r2SCAN+rVV10 gives AgAs3Sn2 (Cc, monoclinic) an Ag 4d partial density of states at the Fermi level per eV per Ag atom of 0.007, a Sn 5s partial density of states at the Fermi level per eV per Sn atom of 0.004, a Sn 5p partial density of states at the Fermi level per eV per Sn atom of 0.005, an As 4s partial density of states at the Fermi level per eV per As atom of 0.002 and an As 4p partial density of states at the Fermi level per eV per As atom of 0.018. optB86b-vdW predicts that BeHg4S4Te (Imm2, orthorhombic) has a mean density of states in a window of roughly ±0.2 eV centred on E_F of 0.097 states/eV per atom. r2SCAN+rVV10 gives N2NiSe2 (C2/m, monoclinic) an unsigned quadrupole coupling constant (QCC) of N of 5.65 MHz, a highest pure quadrupole resonance frequency of nitrogen of 4.25 MHz, an EFG tensor eigenvalue V_zz for Se of -3.67 ×10²¹ V/m² and a quadrupole asymmetry parameter for selenium of 0.03. r2SCAN+rVV10 gives Cs3PrSe6Sm2 (C2/m, monoclinic) (remark: 4f levels left out) an energy above the convex hull of 2 meV/atom and a ρ of 5.39 g/cm³. r2SCAN predicts that OSc8 (P-3m1, trigonal) has a ρ of 3.18 g/cm³, a ΔE vs. competing phases of 14 meV/atom, a cohesive energy of the solid of 4.60 eV atom⁻¹ and a total DOS at the Fermi energy of 0.78 per eV per atom. WC gives BaO3Pd (P63/mmc, hexagonal) a lowest zone-center optical phonon frequency (negative if imaginary) of -57.16 1/cm. r2SCAN gives CuNiS4Sn (Imma, orthorhombic) a magnetization of 0.091 T and a spin polarization ratio at the Fermi level of 100 %. r2SCAN+rVV10, against HSE06's band edges predicts that P on S's site in Ag2CdSiSe3S (Cm) has an acceptor level above the VBM of 0.81 eV and a deepest defect level measured from the nearest band edge of 0.70 eV. r2SCAN predicts that Ba2Rh2Zn3 (C2/m, monoclinic) has an elastic modulus c46 of 2.0 GPa. r2SCAN gives Ir4Pt (I4/m) a 5d orbital population per Ir atom (occupied states) of 7.8, an occupied Ir 5d band center relative to the Fermi level of -3.83 eV, a 5d orbital population per Pt atom (occupied states) of 8.8 and an occupied Pt 5d band center relative to the Fermi level of -4.43 eV. DD-RSH-CAM predicts that a native oxygen interstitial (O(i)) in monoclinic yttrium oxide (C2/m, monoclinic) has a (0/+) donor level above the valence band of 0.75 eV, a donor ionization energy (0/+) of 6.17 eV, a (2−/0) transition level above the valence band of 3.44 eV and a (2−/0) transition level below the conduction band of 3.48 eV. PBEsol gives a (110)-oriented slab of CuLaRuY (thickness ≈ 7 Å, Au substituted for the outermost Cu) a mean density of states in a window of roughly ±0.2 eV centred on E_F of 0.643 states/eV per atom. r2SCAN+rVV10 shifted to the HSE06 gap gives C12H12Br2N2Zn (P-1, triclinic) a long-wavelength limit of the optical refractive index n_∞ of 1.76, an electronic dielectric constant of 3.08, a refractive index at 589 nm of 1.79, a static electronic birefringence of 0.179, a 589 nm birefringence of 0.194 and an Abbe number of 28. r2SCAN predicts that Pd2RuSe2 (Ibam) has an EFG tensor eigenvalue V_zz for Ru of -3.27 ×10²¹ V/m², a quadrupole asymmetry parameter for ruthenium of 0.14, an unsigned quadrupole coupling constant (QCC) of Ru of 36.3 MHz, a highest pure quadrupole resonance frequency of ruthenium of 10.9 MHz, an EFG tensor eigenvalue V_zz for Se of -5.26 ×10²¹ V/m² and a quadrupole asymmetry parameter for selenium of 0.06. r2SCAN predicts that Ga2Ni2Sr (Fddd, orthorhombic) has a (ρλ)_max (worst transport axis) of 22.5 ×10⁻¹⁶ Ω m². r2SCAN+rVV10 with dielectric-dependent hybrid r2SCAN band edges gives a cubic CdSe(100)/AlInAs2(001) [zincblende (100)] heterostructure, coincidence cell 4 (remark: not checked against measurements) a VBM of the film relative to the substrate of -0.65 eV and a CBM of the film relative to the substrate of -0.49 eV.